DFT results

r²SCAN+rVV10 predicts that CaLaAu2Sb2 (P6_3/mmc) has a formation enthalpy of -0.99 eV per atom.